First-principles data

When RbBF4 in F-43m, #216 is calculated with DFT-r2SCAN, the centre of the filled Rb p states is -6.67 eV.
We ran DFT-r2SCAN on cubic perovskite RbMgF3 in Pm-3m and found that its centre of the filled Rb p states is -6.28 eV.